Simulation summary

| formula | symmetry | theory | unit cell volume (6 atoms) [Å³] |
|---|---|---|---|
| zirconium nitride iodide | P4/nmm | r²SCAN+D3(BJ) | 132.2 |